Calculated properties

crystal; space group; method; electron effective mass along [010] [m₀]; effective electron mass in the c direction [m₀]
Cs2Ce2S5; Cmce, no. 64; r2SCAN+rVV10; 14; 14